We ran HSE on pyrochlore yttrium dititanate and found that its total spin moment is 0.00 μB/formula unit. When Nb2Zn2Te5 (P1) is calculated with r2SCAN+rVV10 (remark: the magnetic order is undecided), the magnetic moment is 0.10 μB/formula unit. When Fe2P2O7 (C2/m) is calculated with mBEEF (remark: other calculations of this phase find no net moment), the magnetic moment is 8.00 μB per formula unit. When W11Na4Si18 (P4/nmm) is calculated with r2SCAN+rVV10, the total spin moment is 0.00 μB/formula unit.